DFT results

Calculations on HfTi (Cmcm) with r2SCAN yield a D(E_F) with spin-orbit interaction of 0.89 per eV per atom and a cohesive energy including spin-orbit coupling of 5.32 eV per atom.